- ZrSi$_{3}$O$_{8}$ (C2): PET-OMat-S (machine-learned potential) cell volume 441.0 Å³, number of atoms in the cell 24
- GeAs2Te4 (R-3m): rVV10 unit-cell volume (hexagonal axes, Z = 3) 613.6 Å³, volume per atom 29.22 Å³
- Ba3SrTa2O9 (P-3m1): r2SCAN+rVV10 volume of the conventional unit cell (Z = 1) 231.0 Å³
- 3R-silver indium oxide: GAM volume of the unit cell (hexagonal axes, Z = 3) 191.0 Å³
- NaAlAsH (P63mc): hybrid DFT (HSE06) conventional cell volume 149.9 Å³, number of formula units Z 2
- Na$_{3}$LiBrCl$_{3}$ (R3m): SevenNet-l3i5+D3(BJ) (machine-learned potential) unit cell volume (hexagonal axes) 655.5 Å³, number of atoms in the cell 24
- CdHgSSe (R3m): Stillinger-Weber (force field) unit cell volume (hexagonal axes) 317.2 Å³, number of formula units Z 3
- Sr5CaZn4 (P4/mmm): r2SCAN+D3(BJ)-ATM cell volume (10 atoms) 323.4 Å³
- CsSbH$_{2}$ (Amm2): r2SCAN+rVV10 unit cell volume 213.0 Å³, number of atoms in the cell 8
- TiMn2Pd2 (Immm): DFT (r2SCAN) unit-cell volume 149.8 Å³, number of atoms in the cell 10
- NaOCN (R3m): DFT (r2SCAN) unit-cell volume (hexagonal axes) 167.2 Å³, number of formula units Z 3
- La$_{2}$Ir$_{4}$AuSb$_{3}$ (P-4m2): DFT (r2SCAN) cell volume V (10 atoms) 213.9 Å³
- Ti$_{2}$Tc$_{2}$O$_{11}$ (R-3m): r2SCAN+rVV10 conventional cell volume (hexagonal axes) 668.2 Å³, number of atoms in the cell 45
- InSb$_{2}$ (P6/mmm): DFT (r2SCAN) conventional cell volume 83.94 Å³, number of atoms in the cell 3
- ScGa$_{3}$O$_{6}$ (Cm): GFN1-xTB (tight binding) volume of the conventional unit cell (20 atoms) 206.7 Å³
- Mg$_{4}$In$_{5}$Bi (Pmmm): DFT (r2SCAN) cell volume 243.3 Å³, number of atoms in the cell 10